Q: What does DFT (r2SCAN) give for orthorhombic WV₂Ta₃Si (No. 35)?
A: The volume of the conventional unit cell (Z = 2) is 217.8 Å³ and the volume per atom is 15.56 Å³.